Simulation summary

Ba5AuI5 (C2/m) was studied in r2SCAN+rVV10, where its square root of the per-axis mean-square displacement (MSD) of Ba at 0 K equals 0.046 angstrom, its square root of the per-axis mean-square displacement (MSD) of Au at 0 K equals 0.042 angstrom and its square root of the per-axis mean-square displacement (MSD) of I at 0 K equals 0.054 angstrom.
NbO6TaV2 (R3) was studied in HSE06 hybrid DFT, where its theoretical band-gap energy equals 1.33 eV.